First-principles data

ZnHg2Te3 [No. 9] was studied in HSE06, where its calculated direct gap E_g^dir equals 0.66 eV.

Within r2SCAN+U, FeGa2P3O12 [No. 5] is found to have a shear modulus G of 24.8 GPa, an E of 60.4 GPa, a ν of 0.22, a ρ of 3.37 g/cm³, a bulk modulus −V(∂P/∂V) of 34.9 GPa and a universal anisotropy index (5G_V/G_R + K_V/K_R − 6) of 0.53.